First-principles data

When ScIr₂Co (P4/mmm) is calculated with r2SCAN (remark: another spin order may be lower), the magnetic moment is 2.43 μB/formula unit.
When Ca₃C₃S (Cm) is calculated with r2SCAN, the total magnetic moment per formula unit is 0.00 μB.
When copper(II) hexafluorotitanate (CuTiF₆) (C2/c) is calculated with r2SCAN, the net moment per formula unit is 0.00 μB.
When P-copper tungsten sulfide is calculated with r2SCAN+rVV10, the total magnetic moment per formula unit is 0.00 μB.
We ran r2SCAN on Zr₂₄Sn₇RuO₆₄ (Cm) and found that its net moment per formula unit is 0.00 μB.
When YFe(BO₃)₂ (R3̄) is calculated with PBE, the magnetic moment per formula unit is 0.00 μB.
We ran r2SCAN on LaNi2RuB2 (Cmmm) and found that its net magnetic moment per formula unit is 0.00 μB.
When BiFeAl₂O₆ (R3) is calculated with HSE06 (remark: not the ground state), the magnetic moment is 5.0 μB per formula unit.